r2SCAN gives Cs2Hg3ZnF12 (space group R-3m) an unsigned on-site spin magnetic moment (Hg, w/ SOC) of 0.15 Bohr magnetons.
r2SCAN gives Fr2NaCmF6 (space group Fm-3m) a Cm-site μ_spin magnitude (incl. SO coupling) of 6.18 Bohr magnetons and a net μ_spin (SOC) of 6.83 μB per formula unit.
r2SCAN predicts that TiVSb (titanium vanadium antimonide) (space group #139) has an unsigned on-site spin magnetic moment (V, w/ SOC) of 1.03 Bohr magnetons.
r2SCAN predicts that intermetallic WMnIr₂ (space group #139) has an unsigned on-site spin magnetic moment (W, w/ SOC) of 0.43 Bohr magnetons and an unsigned on-site spin magnetic moment (Mn, w/ SOC) of 3.33 Bohr magnetons.
r2SCAN predicts that intermetallic ScNi₄Bi (space group #216) has an unsigned on-site spin magnetic moment (Ni, w/ SOC) of 0.43 Bohr magnetons and a net μ_spin (SOC) of 1.48 μB per formula unit.
r²SCAN+U+rVV10 gives Tl3MnBr6 (space group P-1) an unsigned on-site spin magnetic moment (Mn, w/ SOC) of 4.45 Bohr magnetons.
r2SCAN gives ThNpS₂ (thorium neptunium sulfide) (space group #166) an unsigned on-site spin magnetic moment (Np, w/ SOC) of 3.43 Bohr magnetons and a net μ_spin (SOC) of 3.81 μB per formula unit.
r2SCAN predicts that K₂AcRu₂O₇ (potassium actinium ruthenium oxide) (space group #139) has an unsigned on-site spin magnetic moment (Ru, w/ SOC) of 1.17 Bohr magnetons.